Simulation summary

When Sr2In2Ge3 (space group C2/m) is calculated with r²SCAN, the electrons per atom (filled shells, In 5s) is 1.1, the band centre from the Fermi level (filled shells, In 5s) is -5.77 eV, the electrons per atom (filled shells, In 5p) is 1.9, the band centre from the Fermi level (filled shells, In 5p) is -3.61 eV, the electrons per atom (filled shells, Ge 4s) is 1.5 and the band centre from the Fermi level (filled shells, Ge 4s) is -7.89 eV. We ran r²SCAN on ZnCr4GeN2 (space group P-6m2, No. 187) and found that its electrons per atom (filled shells, Ge 4p) is 2.8, its band centre from the Fermi level (filled shells, Ge 4p) is -4.28 eV, its electrons per atom (filled shells, N 2p) is 4.2 and its band centre from the Fermi level (filled shells, N 2p) is -5.71 eV. When NbTaCTe2 (space group P3m1, No. 156) is calculated with r2SCAN+rVV10, the electrons per atom (filled shells, Ta 5d) is 3.9, the band centre from the Fermi level (filled shells, Ta 5d) is -3.66 eV, the electrons per atom (filled shells, Nb 4d) is 4.2, the band centre from the Fermi level (filled shells, Nb 4d) is -3.39 eV, the electrons per atom (filled shells, C 2p) is 3.3 and the band centre from the Fermi level (filled shells, C 2p) is -4.60 eV. When ZnLi2I3Br (space group Pmn2_1, No. 31) is calculated with r2SCAN+rVV10, the electrons per atom (filled shells, Zn 3d) is 10, the band centre from the valence band top (filled shells, Zn 3d) is -5.83 eV, the electrons per atom (filled shells, I 5p) is 5.6, the band centre from the valence band top (filled shells, I 5p) is -1.14 eV, the electrons per atom (filled shells, Br 4p) is 5.7 and the band centre from the valence band top (filled shells, Br 4p) is -1.91 eV. We ran r2SCAN+rVV10 on Sn2La6SbTe3 (space group C2/m, No. 12) and found that its electrons per atom (filled shells, La 5d) is 2.0, its band centre from the Fermi level (filled shells, La 5d) is -2.42 eV, its electrons per atom (filled shells, La 4f) is 0.1, its band centre from the Fermi level (filled shells, La 4f) is -1.77 eV, its electrons per atom (filled shells, Sn 5s) is 1.4 and its band centre from the Fermi level (filled shells, Sn 5s) is -6.72 eV. We ran r2SCAN+rVV10 on AgAuAl2Te4 (space group I-42m) and found that its electrons per atom (filled shells, Ag 4d) is 9.9, its band centre from the valence band top (filled shells, Ag 4d) is -4.18 eV, its electrons per atom (filled shells, Au 5d) is 9.8, its band centre from the valence band top (filled shells, Au 5d) is -3.81 eV, its electrons per atom (filled shells, Al 3p) is 1.8 and its electrons per atom (filled shells, Te 5s) is 1.7. We ran r²SCAN on Ga3Zn5Y2 (space group Ibam, No. 72) and found that its electrons per atom (filled shells, Ga 4p) is 3.1 and its band centre from the Fermi level (filled shells, Ga 4p) is -2.93 eV. When Pt2La3P4 (space group C2/m, No. 12) is calculated with r²SCAN, the electrons per atom (filled shells, La 5d) is 2.1, the band centre from the Fermi level (filled shells, La 5d) is -3.09 eV, the electrons per atom (filled shells, La 4f) is 0.2, the band centre from the Fermi level (filled shells, La 4f) is -2.43 eV, the electrons per atom (filled shells, Pt 5d) is 8.9 and the band centre from the Fermi level (filled shells, Pt 5d) is -4.22 eV. We ran r²SCAN on CuMgF6 (space group P312) and found that its electrons per atom (filled shells, Cu 3d) is 8.5, its band centre from the valence band top (filled shells, Cu 3d) is -4.29 eV, its electrons per atom (filled shells, F 2p) is 5.6 and its band centre from the valence band top (filled shells, F 2p) is -2.11 eV. We ran r²SCAN on Cr2Sb3 (space group C2/m, No. 12) and found that its electrons per atom (filled shells, Cr 3d) is 5.0, its band centre from the Fermi level (filled shells, Cr 3d) is -2.09 eV, its electrons per atom (filled shells, Sb 5s) is 1.7, its band centre from the Fermi level (filled shells, Sb 5s) is -9.38 eV, its electrons per atom (filled shells, Sb 5p) is 3.5 and its band centre from the Fermi level (filled shells, Sb 5p) is -2.88 eV. When Sr2AlSi (space group Amm2) is calculated with r²SCAN, the electrons per atom (filled shells, Al 3p) is 2.8, the band centre from the Fermi level (filled shells, Al 3p) is -1.67 eV, the electrons per atom (filled shells, Si 3p) is 3.7 and the band centre from the Fermi level (filled shells, Si 3p) is -1.81 eV. When Ba3Pd7Sn2 (space group R-3m) is calculated with r²SCAN, the electrons per atom (filled shells, Sn 5p) is 2.9 and the band centre from the Fermi level (filled shells, Sn 5p) is -3.46 eV. When copper(II) hexafluoroarsenate (space group P-1, No. 2) is calculated with r2SCAN+U+rVV10, the electrons per atom (filled shells, Cu 3d) is 9.1, the band centre from the valence band top (filled shells, Cu 3d) is -2.64 eV, the electrons per atom (filled shells, As 4s) is 0.6, the band centre from the valence band top (filled shells, As 4s) is -9.05 eV, the electrons per atom (filled shells, As 4p) is 0.9 and the band centre from the valence band top (filled shells, As 4p) is -5.12 eV. When Mg2Tl3F7 (space group I4/mmm, No. 139) is calculated with r²SCAN, the electrons per atom (filled shells, Tl 6s) is 1.8, the band centre from the valence band top (filled shells, Tl 6s) is -2.31 eV, the electrons per atom (filled shells, Tl 6p) is 0.5, the band centre from the valence band top (filled shells, Tl 6p) is -3.48 eV, the electrons per atom (filled shells, F 2p) is 5.7 and the band centre from the valence band top (filled shells, F 2p) is -3.11 eV. When Cu5Ge4 (space group C2) is calculated with r²SCAN, the electrons per atom (filled shells, Cu 3d) is 9.7, the band centre from the Fermi level (filled shells, Cu 3d) is -3.77 eV, the electrons per atom (filled shells, Ge 4s) is 1.7, the band centre from the Fermi level (filled shells, Ge 4s) is -8.52 eV, the electrons per atom (filled shells, Ge 4p) is 3.0 and the band centre from the Fermi level (filled shells, Ge 4p) is -3.73 eV. When AuAl7 (space group Fm-3m) is calculated with r²SCAN, the electrons per atom (filled shells, Au 5d) is 9.5, the band centre from the Fermi level (filled shells, Au 5d) is -6.08 eV, the electrons per atom (filled shells, Al 3p) is 2.1 and the band centre from the Fermi level (filled shells, Al 3p) is -4.64 eV. When Ga5InSc6 (space group Immm, No. 71) is calculated with r²SCAN, the electrons per atom (filled shells, Sc 3d) is 1.9, the band centre from the Fermi level (filled shells, Sc 3d) is -1.98 eV, the electrons per atom (filled shells, In 5s) is 1.2, the band centre from the Fermi level (filled shells, In 5s) is -6.39 eV, the electrons per atom (filled shells, In 5p) is 2.3 and the band centre from the Fermi level (filled shells, In 5p) is -3.05 eV. When BC20BrF14 (space group P-1, No. 2) is calculated with r2SCAN+rVV10, the electrons per atom (filled shells, F 2p) is 5.2 and the band centre from the valence band top (filled shells, F 2p) is -6.34 eV. When Ba5Si2As (space group I4/mcm) is calculated with r²SCAN, the electrons per atom (filled shells, As 4p) is 4.9 and the band centre from the Fermi level (filled shells, As 4p) is -2.16 eV. We ran r²SCAN on AlCa2Si (space group Amm2, No. 38) and found that its electrons per atom (filled shells, Al 3p) is 2.9, its band centre from the Fermi level (filled shells, Al 3p) is -1.94 eV, its electrons per atom (filled shells, Si 3p) is 3.8 and its band centre from the Fermi level (filled shells, Si 3p) is -2.03 eV. We ran r2SCAN+rVV10 on CeLi2Br6 (space group P-31c, No. 163) and found that its electrons per atom (filled shells, Ce 5d) is 2.0, its electrons per atom (filled shells, Ce 4f) is 1.0, its band centre from the valence band top (filled shells, Ce 4f) is -0.54 eV, its electrons per atom (filled shells, Br 4p) is 5.4 and its band centre from the valence band top (filled shells, Br 4p) is -1.10 eV. When C4H12N14O2 (space group P2_1/c, No. 14) is calculated with r2SCAN+rVV10, the electrons per atom (filled shells, N 2p) is 3.4 and the band centre from the valence band top (filled shells, N 2p) is -5.16 eV. When Y6RhBr10 (space group P-1) is calculated with r2SCAN+rVV10, the electrons per atom (filled shells, Y 4d) is 1.8, the band centre from the valence band top (filled shells, Y 4d) is -3.27 eV, the electrons per atom (filled shells, Rh 4d) is 8.1, the band centre from the valence band top (filled shells, Rh 4d) is -3.14 eV, the electrons per atom (filled shells, Br 4p) is 5.4 and the band centre from the valence band top (filled shells, Br 4p) is -5.28 eV. When Bi3LaTe6 (space group P2_1/m, No. 11) is calculated with r2SCAN+rVV10, the electrons per atom (filled shells, Te 5s) is 1.8, the band centre from the valence band top (filled shells, Te 5s) is -10.70 eV, the electrons per atom (filled shells, Te 5p) is 4.4 and the band centre from the valence band top (filled shells, Te 5p) is -2.24 eV.